First-principles data

HSE06 hybrid DFT gives the point defect K<sub>Ba</sub> in tetragonal Ba<sub>4</sub>O<sub>10</sub>Zr<sub>3</sub> in I4/mmm, #139 (Wyck. 4e, frac. coords [0, 0, 0.3]) a trap level E<sub>t</sub> − E<sub>v</sub> (+1/-1) of 0.65 eV and a trap depth E<sub>c</sub> − E<sub>t</sub> (+1/-1) of 4.04 eV.
r2SCAN meta-GGA gives monoclinic Ag<sub>5</sub>Ga<sub>2</sub>In<sub>2</sub> in C2/m, #12 (remark: metallic, and in good metals electrons carry most of the heat) a B/G of 5.64, a longitudinal acoustic velocity of 3.21 km/s, a shear sound velocity of 1.21 km/s, an average speed of sound of 1.38 km/s, a Debye temp. of 153 K and a κ<sub>ph</sub>,min of 0.44 W/m-K.
r2SCAN meta-GGA predicts that the point defect V<sub>W</sub>[0] in rhombohedral C<sub>2</sub>SiW in R3m, #160 (calculated in a cell of 28 atoms) has a density of states N(E) averaged over approximately E<sub>F</sub> ± 0.4 eV of 0.338 states/eV per atom.
r2SCAN meta-GGA gives monoclinic B<sub>6</sub>Ho<sub>4</sub>O<sub>15</sub> in C2/c, #15 an average atomic basin volume of holmium from Bader analysis of 12.8 Å^3, an average atomic basin volume of boron from Bader analysis of 1.2 Å^3 and an average atomic basin volume of oxygen from Bader analysis of 11.8 Å^3.
r2SCAN meta-GGA gives Ag3SnF7 in Cm an electron Fröhlich coupling constant of 3.75, a conduction-band polaron binding energy of 115 meV, an e⁻ polaron eff. mass of 1.1 mₑ, a Fröhlich polaron coupling constant for holes of 21.2 and a mean longitudinal optical phonon energy of 29 meV.
r2SCAN+rVV10 predicts that monoclinic GeNiTe<sub>4</sub> in P2/m, #10 has an ε′(633 nm) of -5.1 and an imaginary permittivity ε″ at 633 nm of 16.
r2SCAN+rVV10 predicts that a self-trapped electron in Hg3ZnS4 in P-43m (remark: no self-trapped carrier was found) has a self-trapping energy E<sub>ST</sub> of 0.00 eV.
HSE06 + SOC gives holes in B2 TiOs in Pm-3m a peak thermoelectric power factor per relaxation time at room temperature of 0.12 ×10¹⁰ W/(m K² s), a peak thermoelectric power factor per relaxation time at 600 K of 0.57 ×10¹⁰ W/(m K² s) and a peak thermoelectric power factor per relaxation time at 900 K of 1.9 ×10¹⁰ W/(m K² s).
GGA-PBEsol gives monoclinic C<sub>6</sub>Hf<sub>8</sub>Nb in C2/m, #12 a mean Hf–neighbor distance (3 nearest neighbors) of 2.245 angstrom and a mean Nb–neighbor distance (3 nearest neighbors) of 2.294 angstrom.
r2SCAN meta-GGA gives tetragonal InPd<sub>5</sub>Zn<sub>4</sub> in P4/mmm, #123 a NN Pd–Zn separation of 2.62 angstrom and a NN Pd–In separation of 2.84 angstrom.
r2SCAN meta-GGA gives a dilute Cr solute in Al in Fm-3m (remark: it replaces Al) a solution energy referenced to the solute's elemental chemical potential of -0.38 eV, a ΔH<sub>soln</sub> (at solute saturation) of 0.42 eV, a ΔV on adding the solute of -3.2 Å³ per solute atom and a magnetic moment of the solute atom of 3.0 μ_B.
r2SCAN meta-GGA gives a (10-10)-oriented hexagonal CdMgS<sub>3</sub>Zn surface in P6<sub>3</sub>mc, #186 (6.9 Å thin film) a surface electron affinity of 3.91 eV.
r2SCAN+rVV10 predicts that a (110)-oriented orthorhombic InSe<sub>6</sub>Y<sub>3</sub> surface in Cmc2<sub>1</sub>, #36 has a surface ionization potential of 5.80 eV.
r2SCAN meta-GGA predicts that SrCuGe2 in Cmcm has an imaginary part of the interband dielectric function at 3 eV of 12 and an imaginary part of the interband dielectric function at 5 eV of 7.2.
r2SCAN+rVV10 gives monoclinic Ce<sub>2</sub>Rb<sub>2</sub>Se<sub>6</sub>Zr in C2/m, #12 a ΔE<sub>f</sub> of -1.87 eV/atom.
r2SCAN+rVV10 predicts that trigonal HfS<sub>2</sub>(0001) on top of InSe(0001) (P-6m2) has a work of separation per unit area of 0.240 J m⁻², a d<sub>min</sub> (film–substrate) of 3.52 angstrom and an interface dipole (ID) of 0.0976 eV.